With r2SCAN+rVV10, we obtain for Fr3Am2Cl8 (space group P-1, #2) a magnetic polarization J of 0.32 T and a spin polarization at the Fermi level of 100 %.